Computed values

| formula | space group | system | method | remark | result |
|---|---|---|---|---|---|
| chalcopyrite MgSiP₂ | - | phosphorus-site vacancy (V_P) | r2SCAN with HSE06 band edges | - | number of unpaired electrons in the +3 charge state 0.00; number of unpaired electrons in the +2 charge state 1; number of unpaired electrons in the +1 charge state 0.00; number of unpaired electrons in the 0 charge state 1; number of unpaired electrons in the -1 charge state 0.00 |
| chalcopyrite BeSiAs2 | I-42d | - | r2SCAN | - | elastic stiffness C11 147 GPa; elastic stiffness C12 51.6 GPa; elastic stiffness C13 52.2 GPa; elastic stiffness C33 149 GPa; elastic stiffness C44 78.0 GPa; elastic stiffness C66 77.2 GPa |
| RbAg₃Br₄ | I-42m, No. 121 | - | r2SCAN+rVV10 | - | mean atoms-in-molecules (AIM) basin volume for Rb 25.8 Å3; mean atoms-in-molecules (AIM) basin volume for Ag 23.7 Å3; mean atoms-in-molecules (AIM) basin volume for Br 32.8 Å3 |
| SrCa₂Zn₄ | Immm, No. 71 | - | r2SCAN | metallic, and in good metals electrons carry most of the heat | B/G 3.05; longitudinal speed of sound 3.58 km/s; shear-wave speed cs 1.71 km/s; Debye sound velocity vD 1.92 km/s; Debye characteristic temperature 194 K; minimum lattice thermal conductivity κ_min 0.45 W m⁻¹ K⁻¹ |